First-principles data

crystal, space group, system, functional, remark, result
alpha-Al2O3, R-3c, Ca on Al's site next to La on Al's site, HSE06, another spin is within 0.1 eV, net magnetic moment of the defect with charge +2 1 Bohr magnetons
BiCuPdS3, P2_12_12_1, -, r2SCAN, -, conduction-band density-of-states effective mass 0.93 m_0; effective density of states for electrons at T = 300 K 2.2e+19 per cm³; energy of the next conduction band above the lowest one 0.38 eV; mh* 1.3 m_0; density of states effective mass of holes 3.3 m_0; valence-band effective DOS at 300 K 1.5e+20 per cm³
Nb4CoGe, P4/mcc, -, r2SCAN, -, ε1 at 633 nm 4.9; imaginary part of the dielectric function at 633 nm 31
C2/m magnesium molybdate (110)/I-42d silver gallium selenide (110) interface, -, -, r2SCAN+rVV10, -, work of separation 0.446 J m⁻²; smallest cross-interface atomic separation 2.00 Å; interface dipole (ID) -0.787 eV